- In4Sn3O12 [P1], indium-on-tin antisite, site 1a at 0.26 0.08 0.54, in the growth that favours it most: r2SCAN with HSE06 band edges defect formation energy E^f for a mid-gap Fermi level 1.17 eV
- Zr5CoSb3(10-10) surface [P63/mcm], outermost layer Sb, subsurface Zr: r²SCAN surface energy per unit area 1.08 J/m²
- Au(100) deposited on AgAuF4(101): r2SCAN+rVV10 (remark: this method failed a lab check: work of separation) ideal work of separation 1.17 J/m²
- Ti5Ge4 [Pnma]: r²SCAN square root of the per-axis mean-square displacement (MSD) of Ti at 298 K 0.069 Å, square root of the per-axis mean-square displacement (MSD) of Ge at 298 K 0.069 Å
- In2Ga5P4As3 [Cm]: HSE atomic volume 22.9 Å³/atom
- Tl3Sr2PaS6 [C2/m]: r2SCAN+rVV10 atomic volume 28.0 Å³/atom
- VGeSb [P4/nmm]: GGA-PBEsol compression modulus 130 GPa
- MnPt [Pmma]: HSE (remark: not the ground state; doubtful; without LO-TO splitting) highest phonon wavenumber at q = 0 (without LO–TO splitting) 231 cm^-1
- SbPTe3 [C2/m]: PET-MAD-S 1.6 (machine-learned potential) (remark: doubtful: it includes the strain energy of another functional's geometry) formation energy from the elements 0.02 eV/atom
- Y8In2Ga [C2/m]: r²SCAN ρ 5.24 g/cm³
- AgCrF4 [P21/c]: r2SCAN+U Weiss temperature 1.2 K
- GeVSe3 [P21/m]: r2SCAN+rVV10 nearest-neighbour Ge–Se distance 2.46 Å, nearest-neighbour V–Se distance 2.52 Å